First-principles data

CaMg0.5Co0.5Si2O6 (space group #15), random substitutional alloy; r2SCAN+U; mean magnitude of m_s(Co) inside atomic spheres: 2.63 Bohr magnetons
Rh0.062Cd0.938Se (space group #186), random substitutional alloy; r2SCAN+rVV10; mean magnitude of m_s(Rh) inside atomic spheres: 1.13 Bohr magnetons
Nb0.062Hf0.938O2 (space group #14), random substitutional alloy; r2SCAN; mean magnitude of m_s(Nb) inside atomic spheres: 0.45 Bohr magnetons
Ni2Si0.625Ge0.375O4 (space group #227), random substitutional alloy; r2SCAN+U; mean magnitude of m_s(Ni) inside atomic spheres: 1.70 Bohr magnetons; mean magnitude of m_s(O) inside atomic spheres: 0.07 Bohr magnetons
YMn0.25V0.75O3 (space group #62), random substitutional alloy; r2SCAN+U; mean magnitude of m_s(V) inside atomic spheres: 1.40 Bohr magnetons; mean magnitude of m_s(Mn) inside atomic spheres: 3.75 Bohr magnetons
Co0.5Ir0.5Al (space group Pm-3m), random alloy; r2SCAN; mean magnitude of m_s(Co) inside atomic spheres: 0.78 Bohr magnetons
LaGa0.375Cu0.625O3 (space group #167), random substitutional alloy; r2SCAN; mean magnitude of m_s(Cu) inside atomic spheres: 0.81 Bohr magnetons; mean magnitude of m_s(O) inside atomic spheres: 0.05 Bohr magnetons
Ni0.5Cu0.5WO4 (space group P2/c), random alloy; r2SCAN+U; mean magnitude of m_s(Cu) inside atomic spheres: 0.70 Bohr magnetons; mean magnitude of m_s(Ni) inside atomic spheres: 1.70 Bohr magnetons